Calculations on Ag5Pt (P4/mmm) with EAM (force field) yield a volume of the unit cell (Z = 1) of 98.62 Å³ and a volume per atom of 16.44 Å³.
With HISS, we obtain for KGe6 (Cmcm) a volume of the unit cell (28 atoms) of 637.4 Å³.
With AM05, we obtain for bcc vanadium a volume of the unit cell of 26.17 Å³ and a number of atoms in the cell of 2.
Calculations on HAsO2 (Pc) with r2SCAN yield a volume of the unit cell of 107.8 Å³ and a number of formula units Z of 2.
With PBEsol, we obtain for AlIrTa (Imma) a volume of the unit cell (12 atoms) of 181.5 Å³ and a volume per atom of 15.13 Å³.
Calculations on In4NAs3 (Pmm2) with PET-OMAD-S (machine-learned potential) yield a volume of the unit cell (8 atoms) of 195.7 Å³ and a volume per atom of 24.47 Å³.
With r2SCAN, we obtain for Ga2Ge7 (P-3m1) a volume of the unit cell (Z = 8) of 1598 Å³.
With r2SCAN, we obtain for Co2ZnTe4 (Fd-3m) a volume of the unit cell (56 atoms) of 1294 Å³ and a volume per atom of 23.11 Å³.
Calculations on B2 OsTi (Pm-3m) with r2SCAN yield a volume of the unit cell (2 atoms) of 29.31 Å³.
With SevenNet-l3i5 (machine-learned potential), we obtain for ordered Nb3Se0.75S0.25 (Fm-3) a volume of the unit cell (64 atoms) of 1082 Å³.
With HSE06, we obtain for Al4Ag (R-3m) a volume of the unit cell (hexagonal axes, Z = 3) of 247.6 Å³.
Calculations on Sn3Ge3S2Se2Te2 (Cm) with HSE06 (remark: doubtful: it relaxed to a cell whose proportions differ from the given one's by over 8%) yield a volume of the unit cell of 657.7 Å³ and a number of formula units Z of 2.